Simulation summary

WC-type HfS in P-6m2 by LDA -> N(E) within ~0.2 eV of E_F 0.073 states/eV per atom